Calculations on ZrHf$_2$N (C2) with r2SCAN meta-GGA yield an avg. distance from Hf to its 2 NNs of 2.237 Å and an avg. distance from Zr to its 2 NNs of 2.263 Å.